Calculated properties

Formula; Space group; System; Method; Remark; Result; experiment
ZnMoN2; P63/mmc, no. 194; conduction electrons; HSE06 + SOC; -; "peak τ-scaled power factor σS²/τ at 300 K 18 ×10¹⁰ W/(m K² s); peak τ-scaled power factor σS²/τ at 600 K 49 ×10¹⁰ W/(m K² s); peak τ-scaled power factor σS²/τ at 900 K 94 ×10¹⁰ W/(m K² s)"; -
Ga4AlBN6; R3, no. 146; +2% uniaxial strain parallel to [0001]; HSE06; -; calculated energy gap 3.86 eV; -
GaAlSb2; R3m; -; HSE06; -; lowest q = 0 optical phonon frequency ν_opt (minus sign if imaginary) 42.22 cm-1; -
Li3Au5; Cmmm; -; r2SCAN; -; ρλ along the worst axis 15.8 ×10⁻¹⁶ Ω m²; -
BaPd5Sn3; Cmcm, no. 63; -; r2SCAN; -; net magnetization 0.00 μB/atom; -
Pbam PbZrO3(001)/I4/mmm SnF4(001) stack; -; -; r2SCAN+rVV10; -; "work of separation 0.627 J/m^2; closest atomic contact across the interface 2.28 Å; interfacial dipole shift -1.70 eV"; -
LiCrSi2O6; C2/c, no. 15; -; r2SCAN+U and HSE06; -; low-frequency dielectric constant 8.0; -
Rb2CoMnBr6; P-1, no. 2; -; r2SCAN+U+rVV10 shifted to the HSE06 gap; -; "zero-frequency electronic refractive index 1.91; electronic contribution to the dielectric constant 3.63; refractive index at 589 nm 1.96; long-wavelength Δn 0.005; birefringence at 589 nm 0.009; V-number 20"; -
Y2ScInN4; Cmmm, no. 65; under an applied pressure of 8 GPa; r2SCAN; without LO-TO splitting; highest-frequency Γ mode without LO–TO splitting 663 cm-1; -
Rb3ZrTe3; C2/m, no. 12; -; r2SCAN+rVV10; -; formation energy per atom -1.17 eV/atom; -
Sc3TiC2S2; P3m1, no. 156; -; r2SCAN; -; mean atomic volume 14.5 Å³ per atom; -
chalcopyrite ZnSnP2; I-42d; -; r2SCAN; -; "calculated density 4.52 g cm⁻³; formation energy ΔE_cp relative to the most competing phases -26 meV per atom; cohesive energy (E_coh) 3.15 eV/atom"; density 4.52 g/cm³ (chalcopyrite, 298 K, X-ray)
diamond (C); -; B_C-Al_C; HSE06; shallow levels aren't counted; "max. stable charge state 1 e; q_min (most negative stable charge) -2 e"; -
HgInAsSe; R3m, no. 160; -; r2SCAN + SOC; The undoped crystal's own electrons and holes change the coefficient by 10 μV/K or more up to 10¹⁹ per cm³ at 300 K, up to 10¹⁹ at 600 K and up to 10²⁰ at 900 K, and the second set's often at heavier doping and lower temperature too. Those values, of which some even have their sign reversed, hang on the gap, and on giving electrons and holes the same relaxation time. r2SCAN can close a real gap; "intrinsic thermopower at 300 K -70 uV/K; intrinsic thermopower at 600 K -61 uV/K; intrinsic thermopower at 900 K -52 uV/K"; -
NaAcS2; R-3m, no. 166; temperature: 300; r2SCAN; -; c-axis lattice thermal conductivity at 300 K from the Boltzmann transport equation with r2SCAN 1.14 W/(m K); -
Zr2H3S2; R3m, no. 160; -; r2SCAN; -; "calculated density 4.90 g cm⁻³; formation energy ΔE_cp relative to the most competing phases 60 meV per atom; cohesive energy (E_coh) 4.55 eV/atom; density of states at the Fermi level 0.53 per eV per atom"; -